First-principles data

| crystal | symmetry | case | functional | remark | result |
|---|---|---|---|---|---|
| Tl2BeF4 | Pnma | electrons | HSE06 + SOC | - | Seebeck coefficient at 900 K (doping 1e+18 per cm³) -694 μV/K; Seebeck coefficient at 900 K (doping 1e+19 per cm³) -496 μV/K; Seebeck coefficient at 900 K (doping 1e+20 per cm³) -302 μV/K; Seebeck coefficient at 900 K (doping 1e+21 per cm³) -132 μV/K |
| Sr2Au3ZnSn4 | P-4m2 | - | r2SCAN | - | density 8.74 g/cm³ |
| SbAsTe3 | R3m | - | rev-vdW-DF2 | - | depth of a free layer's highest filled level below the vacuum's 5.04 eV; net moment of a free layer 0 μB per nm²; theoretical excess of a free layer's least direct gap over its band gap 0.06 eV; theoretical excess of a free layer's band gap over the crystal's 0.52 eV |
| Ga3AlO6 | P-1, #2 | substitutional F on the O site (F(O)), 2i, frac. coords. 0.23 0.33 0.39, growth conditions minimizing the defect's E_form | r²SCAN with HSE06 band edges | further charges may be stable | formation energy with Fermi level at valence band top (charge +1) -2.65 eV; formation energy with Fermi level at valence band top (charge -1) 6.89 eV |
| Sb8Se3S9 | P-1, #2 | (001) surface, Se termination above S, 2 Sb, 2 S and 2 S, from the bulk band edges | r²SCAN+rVV10 | - | surface electron affinity 4.19 eV |
| BiI3/MoSe2 bilayer | - | - | r²SCAN+rVV10 with HSE06 band edges | this method failed a lab check: barrier for holes | hole barrier from the lower sheet into the upper 1.19 eV |
| Sc2Ir5GaB2 | P4/mbm, #127 | - | r2SCAN | - | mean Bader charge (Sc) 1.68 e; mean Bader charge (Ir) -0.84 e; mean Bader charge (Ga) 0.68 e; mean Bader charge (B) 0.08 e |
| AgUBr6 | P-31m | - | r²SCAN+rVV10 | - | bulk over shear modulus 2.27; longitudinal sound speed 1.91 km/s; transverse sound speed 1.01 km/s; mean sound speed 1.13 km/s; Debye temperature 105 K; minimum lattice thermal conductivity 0.21 W/(m K) |
| Na2CuScF7 | Pnma, #62 | - | r²SCAN+U | - | quadrupole coupling size (Sc) 16.9 MHz; highest NQR line (Sc) 3.47 MHz |
| AgAlS2 | P3m1, #156 | substitutional Ti on the Ag site (Ti(Ag)), on 1 of 9 sublattice sites | LDA+U | - | net spin moment of the cell 2.927 μB; largest spin moment on one atom 1.574 μB |
| LaCuPuS4 | P-1, #2 | - | r2SCAN | - | hole mass (at 4° from [01−1]) 3.4 m_e; hole mass (at 9° from the normal to the bc plane) 12 m_e; hole mass (at 10° from [011]) 18 m_e |
| Fe2InI8 | Cm, #8 | - | r²SCAN+U+rVV10 shifted to the HSE06 gap | - | refractive index at 589 nm (along b) 2.37; refractive index at 589 nm (at 10° from c) 2.59; refractive index at 589 nm (at 12° from a) 2.84 |